Calculated properties

Compound  Symmetry  System  Theory  H⁺ interstitial formation energy for EF at the top of the valence band (DD-RSH-CAM, chemical potential set by H₂ gas) [eV]
InGeO₃  No. 162  hydrogen interstitial  the study of a defect in DD-RSH-CAM (with r²SCAN's lattice and size correction)  -2.23